Simulation summary

rhombohedral IrYF6 (R-3, rhombohedral) / r2SCAN meta-GGA / unit cell volume (hexagonal axes, 24 atoms): 358.1 Å³ / volume per atom: 14.92 Å³
orthorhombic ZrMg (Pbcm, orthorhombic) / r2SCAN meta-GGA / unit cell volume: 369.8 Å³ / number of formula units Z: 8
monoclinic GaAl (Cm, monoclinic) / DFT (PBEsol) / unit cell volume: 527.4 Å³ / number of formula units Z: 12
tetragonal PtCo3Fe4 (P4/mmm, tetragonal) / MACE-MPA-0 (machine-learned potential) / unit cell volume: 98.30 Å³ / number of formula units Z: 1 / volume per atom: 12.29 Å³
hcp W / DFT (PBE) / unit cell volume: 33.01 Å³ / number of atoms in the cell: 2
B2 InRh / DFT-LDA / unit cell volume: 31.75 Å³ / number of atoms in the cell: 2 / volume per atom: 15.87 Å³
Y4P3 (R-3m) / r²SCAN+rVV10 / unit cell volume (hexagonal axes): 523.7 Å³ / number of formula units Z: 3 / volume per atom: 24.94 Å³
tetragonal NiHf4Si (P4/mcc, tetragonal) / DFT (PBE) / unit cell volume: 220.3 Å³ / number of formula units Z: 2 / volume per atom: 18.36 Å³
orthorhombic Ti2C (Pnma, orthorhombic) / r2SCAN meta-GGA / unit cell volume: 158.9 Å³ / number of formula units Z: 4 / volume per atom: 13.24 Å³
orthorhombic AuNaO2 (Cmcm, orthorhombic) / vdW-DF2 / unit cell volume: 253.7 Å³ / number of formula units Z: 4 / volume per atom: 15.86 Å³
tetragonal HfAsBi (P4/nmm, tetragonal) / DFT (PBEsol) / unit cell volume (6 atoms): 139.5 Å³
triclinic MgSi7P10 (P1, triclinic) / r2SCAN meta-GGA / unit cell volume (Z = 1): 376.6 Å³ / volume per atom: 20.92 Å³